Crystal; Space group; System; lab value; Functional; Result
monoclinic NiBiO3; P2_1/c, monoclinic; -; -; r2SCAN+rVV10; "density 9.44 g/cm³; energy above competing phases 16 meV/atom; cohesive energy 4.42 eV/atom; states at Fermi level 0.03 per eV per atom"
Rb2PtCl4F2; I4/mmm; -; -; r2SCAN+rVV10; "density 4.20 g/cm³; energy above competing phases 43 meV/atom; cohesive energy 3.45 eV/atom"
orthorhombic CsSCN; Pnma, orthorhombic; -; density = 2.98 g/cm³ (orthorhombic); r2SCAN+rVV10; "density 3.12 g/cm³; energy above competing phases 9 meV/atom; cohesive energy 4.67 eV/atom"
monoclinic Rb3BAs2; C2/c, monoclinic; -; density = 3.334 g/cm³ (monoclinic, single crystal, X-ray density); r2SCAN+rVV10; "density 3.41 g/cm³; energy above competing phases -44 meV/atom; cohesive energy 2.99 eV/atom"
cubic La3SrGeSe3; Pm-3m, cubic; -; -; r²SCAN; "density 5.71 g/cm³; cohesive energy 5.16 eV/atom; states at Fermi level 0.31 per eV per atom"
tetragonal PdK3F5; P4/mbm, tetragonal; -; -; r2SCAN+rVV10; "density 3.53 g/cm³; energy above competing phases 17 meV/atom; cohesive energy 3.81 eV/atom"
triclinic C5H2NBrCl4; P1, triclinic; nonmagnetic calculation; -; r2SCAN+D4; density 2.07 g/cm³
tetragonal BiOI; P4/nmm; -; density = 7.922 g/cm³; r²SCAN; "density 7.57 g/cm³; energy above competing phases -26 meV/atom; cohesive energy 3.17 eV/atom"
cubic perovskite PaRbO3; -; -; -; r²SCAN; "density 7.19 g/cm³; cohesive energy 6.49 eV/atom"
cubic W2KO6; Fm-3m, cubic; -; -; r²SCAN; "density 7.27 g/cm³; energy above competing phases 34 meV/atom; cohesive energy 6.10 eV/atom; states at Fermi level 0.15 per eV per atom"
orthorhombic Y3B4F2; Immm, orthorhombic; -; -; r²SCAN; "density 4.92 g/cm³; energy above competing phases 76 meV/atom; cohesive energy 5.99 eV/atom; states at Fermi level 0.29 per eV per atom"
orthorhombic SnPbRh4Th4; Pmmm, orthorhombic; -; -; r²SCAN; "density 11.53 g/cm³; energy above competing phases 25 meV/atom; cohesive energy 6.05 eV/atom; states at Fermi level 0.55 per eV per atom"
tetragonal NbHf2Te2; I4/mmm, tetragonal; -; -; PBE; "density 9.25 g/cm³; energy above competing phases -34 meV/atom; cohesive energy 5.51 eV/atom; states at Fermi level 0.48 per eV per atom"
monoclinic Cs3AsF6; C2/m, monoclinic; -; -; r²SCAN; "density 4.31 g/cm³; cohesive energy 3.65 eV/atom"
hexagonal Ir2Ta5B13; P-6m2, hexagonal; -; -; PBE; "density 12.35 g/cm³; cohesive energy 7.35 eV/atom; states at Fermi level 0.23 per eV per atom"
Co3Si4O12; C2/m; -; -; r²SCAN; "density 3.66 g/cm³; energy above competing phases 89 meV/atom; cohesive energy 5.85 eV/atom"
Cs3PO4; R3; -; -; r²SCAN; "density 4.55 g/cm³; cohesive energy 4.32 eV/atom"
hexagonal KCl; P6_3/mmc, hexagonal; -; "KCl (Fm-3m): cohesive energy = 647.67 kJ/mol (enthalpy of atomisation at 298.15 K); KCl (sylvine, Fm-3m): density = 1.98 g/cm³"; r²SCAN; "density 1.60 g/cm³; cohesive energy 3.25 eV/atom"
trigonal Cs3Sb2Br9; P-3m1, trigonal; -; -; r2SCAN+rVV10; "density 4.41 g/cm³; cohesive energy 2.87 eV/atom"
YSiB; Imma; -; -; r²SCAN; "density 4.71 g/cm³; cohesive energy 5.58 eV/atom; states at Fermi level 0.164 per eV per atom"
Mn2OsO3(OH)3; P63cm; -; -; r2SCAN+rVV10; "density 5.58 g/cm³; energy above competing phases 118 meV/atom; cohesive energy 4.69 eV/atom; states at Fermi level 0.05 per eV per atom"
cubic Bi3Cs13F4; Im-3m, cubic; -; -; r²SCAN; "density 4.63 g/cm³; cohesive energy 2.34 eV/atom; states at Fermi level 0.137 per eV per atom"
orthorhombic BiSrAgTe3; Cmcm, orthorhombic; -; -; r2SCAN+rVV10; "density 7.00 g/cm³; energy above competing phases 34 meV/atom; cohesive energy 3.31 eV/atom"
hexagonal Ir3Cr; P6_3/mmc, hexagonal; -; -; PBE; "density 18.90 g/cm³; energy above competing phases -110 meV/atom; cohesive energy 6.76 eV/atom; states at Fermi level 0.77 per eV per atom"